Simulation summary

Task: estimate the PBEsol+DMFT result for NiCo in P2/m.
Answer: electronic heat capacity coefficient 41.54 mJ/(mol K²)